Calculated properties

According to DFT-LDA, the (100) surface of NbSiSb [P4/nmm] (3.6 Å film) has a work function φ of 4.57 eV.
According to r2SCAN meta-GGA, the (103) surface of BaNi2P2 [I4/mmm] (ending in Ni over BaP2) has a work function φ of 3.53 eV.
At the DFT-LDA level, a (11-20)-oriented film of CaLa$_{2}$P (calcium lanthanum phosphide) (thickness t ≈ 8 Å (ordered-cell indices)) shows a work function φ of 2.84 eV.
According to HISS, the (100) surface of Y2GaSi2 [Immm] (6.0 Å film) has a work function φ of 3.52 eV.
According to DFT-LDA, a (0001)-oriented film of CoNi$_{2}$ intermetallic (approx. thickness: 12 Å, orientation: {111} (parent cubic basis), substitution: Fe for outermost Ni) has a work function φ of 5.53 eV.
According to BLYP, the (100) face of BaIrRhP$_{2}$ (barium iridium rhodium phosphide) [I-4m2] (3.9 Å thick) (remark: doubtful: the cells may differ in a second way, such as a distortion that only some of them made, so their differences needn't come from the stated change) has a work function φ of 4.07 eV.
According to r2SCAN meta-GGA, the (105) surface of Sc2ZrN3 [Immm] has a work function φ of 1.85 eV.
According to r2SCAN meta-GGA, the (001) surface of VRh2Zn [Pmmm] (ending in half a plane of Zn over Rh) has a work function φ of 4.22 eV.
According to r2SCAN meta-GGA, the (001) surface of SrAgGa6 [P4/mmm] (ending in Sr over Ga) has a work function φ of 2.36 eV.
According to HSE06 hybrid DFT, the (001) face of Zr$_{2}$AuC (zirconium gold carbide) [Cmcm] (4.7 Å thick) has a work function φ of 3.51 eV.
According to r2SCAN meta-GGA, the (111) surface of Li3Al [Pm-3m] has a work function φ of 3.15 eV.
According to r2SCAN meta-GGA, the (110) face of KNi$_{2}$P$_{4}$ (potassium nickel phosphide) [I4/mmm] (NSP calculation) has a work function φ of 3.32 eV.
According to r2SCAN+D3(BJ), the (11-20) face of ordered Ba$_{0.5}$Ca$_{0.5}$PtGa [P-3m1] (8.8 Å thick) has a work function φ of 3.03 eV.
According to DFT (PBEsol), the (11-20) face of AgTlO$_{2}$ (silver thallium oxide) [R-3m] (12.0 Å thick) (remark: doubtful) has a work function φ of 5.27 eV.
According to DFT (PBEsol), the (100) surface of LiDy2Rh [Fm-3m] has a work function φ of 2.92 eV.
According to r2SCAN meta-GGA, the (001) surface of LaRuGe3 [I4mm] (ending in 2 Ge over Ru) has a work function φ of 4.16 eV.
At the MVS level, the (11-20) face of Al$_{2}$C (aluminum carbide) [P-3m1] (6.2 Å thick) shows a work function φ of 4.60 eV.
At the r2SCAN meta-GGA level, the (111) face of ScZr$_{3}$N (scandium zirconium nitride) [Pm-3m] (top layer ScZr$_{3}$, then N) shows a work function φ of 4.11 eV.
According to DFT (PBEsol), the (110) surface of CaY4Rh5 [P4/mmm] (9.6 Å film) has a work function φ of 3.57 eV.
At the r2SCAN meta-GGA level, the (100) face of CeRh$_{3}$B (cerium rhodium boride) [Pm-3m] (top layer CeRh, then Rh$_{2}$B) shows a work function φ of 3.44 eV.
According to r2SCAN meta-GGA, the (111) face of Mn$_{4}$Al$_{13}$Si$_{4}$ (manganese aluminum silicide) [F-43m] (top layer Al, then 3 Si) has a work function φ of 4.16 eV.
At the r2SCAN meta-GGA level, the (101) face of Pt$_{4}$Zn$_{3}$Al intermetallic [I4/mmm] (top layer half a layer of Pt, then Zn and Pt) shows a work function φ of 4.76 eV.
According to r2SCAN meta-GGA, the (201) face of MgNi$_{3}$P$_{2}$ (magnesium nickel phosphide) [C2/m] (NSP calculation) has a work function φ of 3.87 eV.
According to r2SCAN meta-GGA, the (0001) face of LaPd$_{6}$Ga$_{4}$ intermetallic [P-6m2] (top layer LaPd$_{3}$Ga, then Pd$_{3}$Ga$_{3}$) has a work function φ of 3.54 eV.